First-principles data

triclinic Tl2SbCl3F2 (space group P-1, triclinic) by r2SCAN+rVV10 -> mean Bader atomic volume of thallium 29.4 Å^3, mean Bader atomic volume of antimony 17.9 Å^3, mean Bader atomic volume of chlorine 29.4 Å^3, mean Bader atomic volume of fluorine 15.4 Å^3
orthorhombic NaCdPO4 (space group Pnma, orthorhombic) by r²SCAN -> mean Bader atomic volume of sodium 8.3 Å^3, mean Bader atomic volume of cadmium 15.2 Å^3, mean Bader atomic volume of phosphorus 2.9 Å^3, mean Bader atomic volume of oxygen 15.7 Å^3
MgFeB14 (space group Imma) by r²SCAN -> mean Bader atomic volume of magnesium 5.7 Å^3, mean Bader atomic volume of iron 8.5 Å^3, mean Bader atomic volume of boron 7.8 Å^3
monoclinic BaTcO4Cl (space group C2/m, monoclinic) by r²SCAN -> mean Bader atomic volume of barium 25.7 Å^3, mean Bader atomic volume of technetium 11.1 Å^3, mean Bader atomic volume of oxygen 18.8 Å^3, mean Bader atomic volume of chlorine 38.1 Å^3
orthorhombic RaY2NiO5 (space group Immm, orthorhombic) by r2SCAN+U -> mean Bader atomic volume of radium 25.5 Å^3, mean Bader atomic volume of yttrium 12.4 Å^3, mean Bader atomic volume of nickel 8.7 Å^3, mean Bader atomic volume of oxygen 13.4 Å^3
Ag2SiO3 (space group P212121) by r²SCAN -> mean Bader atomic volume of silver 18.4 Å^3, mean Bader atomic volume of silicon 2.8 Å^3, mean Bader atomic volume of oxygen 13.6 Å^3
orthorhombic CaZnH4 (space group Cmcm, orthorhombic) by r²SCAN -> mean Bader atomic volume of calcium 13.9 Å^3, mean Bader atomic volume of zinc 15.7 Å^3, mean Bader atomic volume of hydrogen 10.7 Å^3
tetragonal TiNbCu2Sn4 (space group P4mm, tetragonal) by r²SCAN -> mean Bader atomic volume of titanium 12.3 Å^3, mean Bader atomic volume of niobium 17.3 Å^3, mean Bader atomic volume of copper 14.5 Å^3, mean Bader atomic volume of tin 22.7 Å^3
rhombohedral K4Pa3UTe8 (space group R-3m, rhombohedral) by r2SCAN+rVV10 -> mean Bader atomic volume of potassium 22.0 Å^3, mean Bader atomic volume of protactinium 24.8 Å^3, mean Bader atomic volume of uranium 24.4 Å^3, mean Bader atomic volume of tellurium 47.6 Å^3
rhombohedral Ra3MnPaS6 (space group R-3c, rhombohedral) by r2SCAN+rVV10 -> mean Bader atomic volume of radium 30.1 Å^3, mean Bader atomic volume of manganese 11.5 Å^3, mean Bader atomic volume of protactinium 22.1 Å^3, mean Bader atomic volume of sulfur 30.0 Å^3
Rb2In2(Te4O10)(TeO3)2 (space group P-1) by r²SCAN -> mean Bader atomic volume of rubidium 27.7 Å^3, mean Bader atomic volume of indium 11.6 Å^3, mean Bader atomic volume of tellurium 18.7 Å^3, mean Bader atomic volume of oxygen 16.4 Å^3
hexagonal Rb6AsP (space group P-6m2, hexagonal) by r2SCAN+rVV10 -> mean Bader atomic volume of rubidium 34.1 Å^3, mean Bader atomic volume of arsenic 61.3 Å^3, mean Bader atomic volume of phosphorus 58.6 Å^3